First-principles data

[vdW-DF3-opt1] Cd5MgS4Te2 [P3m1]: cell volume V (Z = 1) = 328.3 Å³
[BEEF-vdW] rhombohedral perovskite cesium germanium iodide: cell volume V (hexagonal axes) = 729.1 Å³, number of formula units Z = 3
[PET-OMat-S (machine-learned potential)] InAu2As2P [P3m1]: cell volume V (12 atoms) = 302.5 Å³, volume per atom = 25.21 Å³
[r2SCAN+rVV10] Sr3Ca2Bi3 [P63/mcm]: cell volume V = 563.8 Å³, number of atoms in the cell = 16
[DFT-r2SCAN] V9Mo2 [C2/m]: cell volume V = 301.3 Å³, number of formula units Z = 2
[mBEEF] Sr2Mg2SiGe [P4mm]: cell volume V = 156.2 Å³, number of formula units Z = 1
[PET-OMat-S (machine-learned potential)] Al2Si2O7 [Fd-3m]: cell volume V = 749.8 Å³, number of formula units Z = 8, volume per atom = 8.520 Å³
[rigid-ion Morse (force field)] Zn2SnGeO6 [R3]: cell volume V (hexagonal axes) = 306.4 Å³, number of formula units Z = 3